| compound | symmetry | system | theory | remark | total spin magnetic moment of the cell [μB] | largest local spin magnetic moment μ_spin [μB] |
|---|---|---|---|---|---|---|
| cadmium carbodiimide (CdCN2) | #166 | point defect Ge(N), substitution level 1/16 | PBEsol | doubtful | 0.375 | 0.029 |